[DFT (r2SCAN)] Ba2Au (No. 61): ΔE_hull = 8 meV per atom, cohesion energy = 3.05 eV atom⁻¹, mass density = 5.89 g/cc, ΔH_f (incl. SOC) = -0.555 eV atom⁻¹
[r²SCAN+rVV10] Rb2SmYTe4 (No. 10) (remark: 4f levels left out): ΔE_hull = 1 meV per atom, mass density = 5.11 g/cc, ΔH_f (incl. SOC) = -1.650 eV atom⁻¹
[DFT (r2SCAN)] FrAm(PO4)2 (C2/m): ΔE_hull = 65 meV per atom, mass density = 5.01 g/cc, ΔH_f (incl. SOC) = -2.486 eV atom⁻¹
[DFT (r2SCAN)] Rb2LaAtO6 (No. 166): ΔE_hull = 53 meV per atom, mass density = 5.39 g/cc, ΔH_f (incl. SOC) = -1.554 eV atom⁻¹
[r²SCAN+rVV10] Tl6I5F (C2/m): ΔE_hull = 52 meV per atom, cohesion energy = 2.72 eV atom⁻¹, mass density = 7.10 g/cc, ΔH_f (incl. SOC) = -0.784 eV atom⁻¹
[r²SCAN+U+rVV10] TlMoHBr6 (No. 5): ΔE_hull = 69 meV per atom, mass density = 4.84 g/cc, ΔH_f (incl. SOC) = -0.610 eV atom⁻¹
[DFT (r2SCAN)] Na2Si2O5 (No. 14): ΔE_hull = 0.0 meV per atom, cohesion energy = 5.58 eV atom⁻¹, mass density = 2.60 g/cc [measured: density = 2.48 g/cm³ (natrosilite (β), measured specific gravity)]
[r²SCAN+U] CsLiCeCl5 (No. 15): ΔE_hull = 47 meV per atom, mass density = 2.75 g/cc
[r²SCAN+rVV10] HgScI3 (No. 12): ΔE_hull = 95 meV per atom, cohesion energy = 2.92 eV atom⁻¹, mass density = 5.07 g/cc, ΔH_f (incl. SOC) = -1.023 eV atom⁻¹
[r²SCAN+rVV10] AuAlAt4 (I-4): ΔE_hull = 54 meV per atom, mass density = 7.32 g/cc, ΔH_f (incl. SOC) = -0.158 eV atom⁻¹
[r²SCAN+U] Ba2LaUO6 (No. 87): ΔE_hull = 8 meV per atom, mass density = 7.04 g/cc
[r²SCAN+rVV10] BaSr2CaSb2O (I4mm): ΔE_hull = 80 meV per atom, cohesion energy = 4.22 eV atom⁻¹, mass density = 4.72 g/cc, ΔH_f (incl. SOC) = -1.825 eV atom⁻¹
[r²SCAN+rVV10] RbNa2SbBr6 (No. 146): ΔE_hull = 45 meV per atom, cohesion energy = 2.84 eV atom⁻¹, mass density = 3.68 g/cc, ΔH_f (incl. SOC) = -1.359 eV atom⁻¹
[r²SCAN+rVV10] Cs2Th2Se5 (Cmce): ΔE_hull = 0.0 meV per atom, cohesion energy = 5.00 eV atom⁻¹, mass density = 6.42 g/cc, ΔH_f (incl. SOC) = -1.917 eV atom⁻¹
[r²SCAN+rVV10] SrAcAgSe3 (P21/m): ΔE_hull = 64 meV per atom, cohesion energy = 4.62 eV atom⁻¹, mass density = 6.16 g/cc, ΔH_f (incl. SOC) = -1.775 eV atom⁻¹
[r²SCAN+rVV10] AuSiF6 (P-1): ΔE_hull = 43 meV per atom, cohesion energy = 4.22 eV atom⁻¹, mass density = 5.85 g/cc, ΔH_f (incl. SOC) = -2.474 eV atom⁻¹
[DFT (r2SCAN)] Fr2RbPbF6 (No. 225): ΔE_hull = 30 meV per atom, mass density = 6.02 g/cc, ΔH_f (incl. SOC) = -2.635 eV atom⁻¹
[r²SCAN+U+rVV10] MnH10As4O16 (No. 2): ΔE_hull = 18 meV per atom, mass density = 3.16 g/cc
[r²SCAN+rVV10] high-temperature GeSe2: ΔE_hull = 9 meV per atom, cohesion energy = 3.45 eV atom⁻¹, mass density = 4.34 g/cc [measured: density = 4.39 g/cm³ (layered, α-GeS2 type); GeSe2 (phase not stated): cohesive energy = 3.14 eV per atom (heats of formation)]
[DFT (r2SCAN)] Li4Ca3Sn2N6 (No. 12): ΔE_hull = 23 meV per atom, cohesion energy = 3.78 eV atom⁻¹, mass density = 3.85 g/cc, ΔH_f (incl. SOC) = -0.592 eV atom⁻¹
[r²SCAN+U] K3CdMn2F9 (No. 164): ΔE_hull = 11 meV per atom, mass density = 3.66 g/cc
[r²SCAN+rVV10] K2MoOCl5 (No. 62): ΔE_hull = 0.0 meV per atom, cohesion energy = 3.80 eV atom⁻¹, mass density = 2.80 g/cc
[DFT (r2SCAN)] RbKCdF4 (No. 107): ΔE_hull = 20 meV per atom, cohesion energy = 3.64 eV atom⁻¹, mass density = 3.97 g/cc
[r²SCAN+rVV10] Rb3KU2Se6 (No. 12): ΔE_hull = 15 meV per atom, cohesion energy = 4.20 eV atom⁻¹, mass density = 5.27 g/cc, ΔH_f (incl. SOC) = -1.564 eV atom⁻¹
[DFT (r2SCAN)] Ag2PdCr2S6 (C2/m): ΔE_hull = 52 meV per atom, cohesion energy = 3.72 eV atom⁻¹, mass density = 4.57 g/cc
[DFT (r2SCAN)] Cs2Ce(PO4)2 (No. 164): ΔE_hull = 0.0 meV per atom, cohesion energy = 5.46 eV atom⁻¹, mass density = 3.74 g/cc
[r²SCAN+rVV10] YIn2AlSe6 (C2/c): ΔE_hull = 77 meV per atom, cohesion energy = 4.02 eV atom⁻¹, mass density = 4.87 g/cc
[DFT (r2SCAN)] La2N2Se (No. 15): ΔE_hull = 0.0 meV per atom, cohesion energy = 5.72 eV atom⁻¹, mass density = 6.35 g/cc
[DFT (r2SCAN)] Ba4ScWReO12 (No. 160): ΔE_hull = 0.0 meV per atom, cohesion energy = 6.20 eV atom⁻¹, mass density = 7.17 g/cc, ΔH_f (incl. SOC) = -2.940 eV atom⁻¹
[r²SCAN+rVV10] Ce2SeBr2 (R-3m): ΔE_hull = 0.0 meV per atom, cohesion energy = 4.91 eV atom⁻¹, mass density = 5.60 g/cc
[r²SCAN+U] Ti2VO5 (No. 15): ΔE_hull = 11 meV per atom, mass density = 4.40 g/cc
[r²SCAN+U] Sr2NiPaO6 (C2/m): ΔE_hull = 53 meV per atom, mass density = 6.85 g/cc, ΔH_f (incl. SOC) = -2.961 eV atom⁻¹